LaPdSb3 (space group Pbcm) | r2SCAN+rVV10 | L*: 77 | CIELAB a*: 1 | CIE b*: 2 | CIE 1976 a,b chroma: 3
BaIrAs (space group P2$_1$3) | r2SCAN+rVV10 | L*: 74 | CIELAB a*: -9 | CIE b*: 0.00 | CIE 1976 a,b chroma: 9
AgSn$_3$Se$_4$ (space group Cmmm) | r2SCAN+rVV10 | L*: 77 | CIELAB a*: -1 | CIE b*: -2 | CIE 1976 a,b chroma: 2
Ag$_2$Au (space group C2/m) | r²SCAN | L*: 94 | CIELAB a*: -7 | CIE b*: 24 | CIE 1976 a,b chroma: 26
La$_2$Pt$_6$Sb (space group C2/m) | r²SCAN | L*: 77 | CIELAB a*: 2 | CIE b*: 5 | CIE 1976 a,b chroma: 5
Y$_3$Ag$_3$Ge$_2$Si (space group P$\bar{6}$2m) | r²SCAN | L*: 74 | CIELAB a*: 0.00 | CIE b*: -1 | CIE 1976 a,b chroma: 1
LaNiRhGaAs (space group P4/nmm) | r²SCAN | L*: 76 | CIELAB a*: -2 | CIE b*: 6 | CIE 1976 a,b chroma: 6
K3CeF8 (space group Pm-3m) | r²SCAN | L*: 24 | CIELAB a*: 16 | CIE 1976 a,b chroma: 16
Ag$_4$AuZn$_5$ (space group P4/mmm) | r²SCAN | L*: 84 | CIELAB a*: 12 | CIE b*: 5 | CIE 1976 a,b chroma: 13
La2ScAl (space group P21/m) | r²SCAN | L*: 81 | CIELAB a*: 0.00 | CIE b*: 0.00 | CIE 1976 a,b chroma: 0.00
Ti$_2$CuGa (space group P4/mmm) | r²SCAN | L*: 76 | CIELAB a*: -3 | CIE b*: 1 | CIE 1976 a,b chroma: 3
YScInAl (space group P4mm) | r²SCAN | L*: 81 | CIELAB a*: 0.00 | CIE b*: 1 | CIE 1976 a,b chroma: 1
Au$_4$Zn$_3$In (space group Pmma) | r²SCAN | L*: 90 | CIELAB a*: 0.00 | CIE b*: -2 | CIE 1976 a,b chroma: 2
NbV$_6$Mo$_5$ (space group Cmmm) | r²SCAN | L*: 82 | CIELAB a*: -2 | CIE b*: 3 | CIE 1976 a,b chroma: 4
VRu$_3$ (space group Pmm2) | r²SCAN | L*: 86 | CIELAB a*: -1 | CIE b*: -2 | CIE 1976 a,b chroma: 2
La$_4$C$_2$S (space group R$\bar{3}$m) | r2SCAN+rVV10 | L*: 71 | CIELAB a*: -8 | CIE b*: 11 | CIE 1976 a,b chroma: 13
HfTi$_2$Se (space group Cmcm) | r²SCAN | L*: 77 | CIELAB a*: 2 | CIE b*: 3 | CIE 1976 a,b chroma: 4
Nb$_4$SiC$_2$As (space group P$\bar{6}$m2) | r²SCAN | L*: 77 | CIELAB a*: 2 | CIE b*: 3 | CIE 1976 a,b chroma: 4
LaRhSi (space group P21/c) | r²SCAN | L*: 77 | CIELAB a*: -1 | CIE b*: 1 | CIE 1976 a,b chroma: 1
LiMgPtSn (space group F-43m) | r²SCAN | L*: 50 | CIELAB a*: 40 | CIE b*: -27 | CIE 1976 a,b chroma: 48
Sc$_3$P$_2$Se (space group I4/mmm) | r²SCAN | L*: 65 | CIELAB a*: -1 | CIE b*: -2 | CIE 1976 a,b chroma: 2
AgMg3S4 (space group Pm-3m) | r²SCAN | L*: 34 | CIELAB a*: 2 | CIE b*: 1 | CIE 1976 a,b chroma: 2
Ag$_4$AuZn$_2$ (space group Pbam) | r²SCAN | L*: 91 | CIELAB a*: 1 | CIE b*: 6 | CIE 1976 a,b chroma: 6
La$_3$NiN (space group Pnma) | r²SCAN | L*: 74 | CIELAB a*: 2 | CIE b*: 4 | CIE 1976 a,b chroma: 4